formula & symmetry & system & experiment & functional & remark & result \\
\hline
monoclinic ScCoSn & Cm, No. 8 & - & - & DFT-r2SCAN & - & transport spin polarization for the optimal current direction 0.0 %; maximum altermagnetic spin splitting 0.00 eV; mean altermagnetic spin-splitting energy ⟨ΔE⟩ 0.000 eV; energy of the lowest non-altermagnetic order relative to the lowest altermagnetic order -5.8 meV per magnetic atom \\
Na2SO4-V & - & - & density = 2.67 g/cm³ (thenardite), cohesive energy = 2877.2 kJ/mol, or 4.26 eV per atom (enthalpy of atomisation at 298.15 K) & DFT-r2SCAN & - & ρ 2.70 g/cc; decomposition energy ΔE_d (compound minus competing phases) -144 meV/atom; cohesive energy 4.32 eV atom⁻¹ \\
rhombohedral PdInO2 & R-3m, No. 166 & - & - & DFT-r2SCAN & - & cell volume per atom 14 Å³/atom \\
cubic Sr2NF & Fd-3m, No. 227 & - & - & DFT-r2SCAN & - & E_f -2.1 eV atom⁻¹ \\
cubic BeWO4 & F-43m, No. 216 & - & - & DFT-PBEsol & doubtful & m_h* (harmonic average over directions) 2.251 mₑ \\
orthorhombic CsCuO & Cmcm, No. 63 & - & - & DFT-HSE06 & - & magnetic moment 0.0 μB/atom \\
tetragonal SrPtHg8 & P4/mmm, No. 123 & - & - & DFT-r2SCAN & - & solar absorption efficiency of a flat surface 34 %; quasi-static Q_LSPR (−ε_1/ε_2) at 633 nm 0.79; reflectivity at 633 nm 67 %; daylight transmittance at a film thickness of 10 nm 32 % \\
cubic LaCe7 & Fm-3m, No. 225 & - & - & DFT-PBEsol & - & ρ 9.443 g/cc; average nearest-neighbor distance 3.265 Å; lattice parameter along the a axis 9.235 Å; average distance from Ce to its 12 nearest neighbors 3.265 Å; average distance from La to its 12 nearest neighbors 3.265 Å \\
Li2MgTeBr2 & Cmc21 & - & - & r2SCAN+rVV10, at 0 K, by one route & - & spontaneous polarisation 33.1 μC/cm2 \\
monoclinic BiSb3Se2Te4(010) slab & Cm, No. 8 & film thickness 6.3 Å & - & DFT-PBEsol & - & surface electron affinity χ 4.6 eV \\
orthorhombic Rb2AgSb & Cmcm, No. 63 & - & - & r2SCAN+rVV10 & - & E_f -0.5 eV atom⁻¹ \\
RbSnAs & P63mc & - & - & DFT-PBE & - & ρ 4.44 g/cc; decomposition energy ΔE_d (compound minus competing phases) -34 meV/atom; cohesive energy 2.69 eV atom⁻¹ \\